DFT results

ZnAgSc2 in Pmma (+1% biaxial strain parallel to (001)) was studied in r2SCAN, where its longest distance from Zn to its first shell of neighbours equals 3.427 Å and its strain normal to the (001) plane equals -0.663 %.